Simulation summary

Task: estimate the r2SCAN result for LaTiCo (P4/nmm).
Answer: shear modulus 26.3 GPa, E 71.6 GPa, Poisson ratio (ν) 0.36, ρ_calc 6.89 g/cm³, modulus of hydrostatic compression 85.0 GPa and AU 0.25

Q: What does HSE06 give for BiAlS₃ (Ama2)?
A: The calculated minimum direct band gap is 2.94 eV, the calculated Eg (with SOC) is 2.03 eV and the calculated direct band gap with SOC is 2.34 eV.

Q: What does r2SCAN+rVV10 give for Tm₂GeTe₄ (P2)?
A: The formation enthalpy is -1.15 eV atom⁻¹.

Q: What does r2SCAN give for CsTlCu2Cl4 (I222)?
A: The directional harmonic mean hole mass ⟨1/mh*⟩⁻¹ is 2.179 m₀.